formula  symmetry  method  result
rhombohedral In3GaScN5  R3m  PBE  conventional cell volume (hexagonal axes, 30 atoms) 448.8 Å³
hexagonal Li3As  P6_3/mmc  r2SCAN  unit cell volume 129.1 Å³; number of atoms in the cell 8
cubic YbPdLi4  F-43m  r2SCAN+SOC  unit cell volume 428.2 Å³; number of formula units Z 4
cubic MgPdZn2  Fm-3m  r2SCAN  unit cell volume 238.2 Å³; number of atoms in the cell 16; volume per atom 14.89 Å³
PbHg2F6  I4/mmm  r2SCAN+rVV10  conventional cell volume 268.6 Å³; number of atoms in the cell 18; volume per atom 14.92 Å³
tetragonal Cu4Ge  I4/m  r2SCAN  unit-cell volume (Z = 2) 121.5 Å³
triclinic Rh2Zn13  P-1  r2SCAN  conventional cell volume (15 atoms) 211.6 Å³; volume per atom 14.11 Å³
YFe5Al  Pnma  r2SCAN  volume of the conventional unit cell 410.8 Å³; number of formula units Z 4
Pr5Si3  I4/mcm  r2SCAN  unit cell volume (32 atoms) 876.2 Å³
cubic MnNiSb  F-43m  r2SCAN  conventional cell volume 223.1 Å³; number of formula units Z 4; volume per atom 18.59 Å³
simple cubic Bi  Pm-3m  SCAN  volume of the unit cell (1 atom) 33.78 Å³; volume per atom 33.78 Å³
tetragonal Sr2Ca2In2N  I4_1/amd  r2SCAN  unit-cell volume (Z = 4) 770.3 Å³; volume per atom 27.51 Å³
Y6GeAs2Te3  C2/m  r2SCAN+rVV10  unit-cell volume 644.9 Å³; number of formula units Z 2
tetragonal YPt5Si  P4/mmm  r2SCAN  cell volume V (7 atoms) 115.2 Å³; volume per atom 16.46 Å³
Sr2CuPd3P4  P-4m2  PET-OMat-S (machine-learned potential)  volume of the conventional unit cell 181.7 Å³; number of atoms in the cell 10
cubic LiPd2Cu  Fm-3m  PET-OMAD-S (machine-learned potential)  unit cell volume 205.9 Å³; number of formula units Z 4